Computed values

AgTiO(PO₄) (silver titanyl phosphate) in C2/c by r2SCAN → calculated least direct gap 1.88 eV
TlPuO3(SeO3) in P1 by HSE06 → calculated least direct gap 2.51 eV
Li4PtRuO6 in C2 by HSE06 → calculated least direct gap 2.01 eV
CuNiSbS₃ in P2₁2₁2₁ by HSE06 → calculated least direct gap 1.42 eV